Calculated properties

HSE06 + SOC gives holes in RbScS2O8 (space group P-3m1, no. 164) a S at carrier concentration 1e+18 cm⁻³ and T = 600 K of 834 uV/K, a S at carrier concentration 1e+19 cm⁻³ and T = 600 K of 636 uV/K, a S at carrier concentration 1e+20 cm⁻³ and T = 600 K of 438 uV/K and a S at carrier concentration 1e+21 cm⁻³ and T = 600 K of 238 uV/K.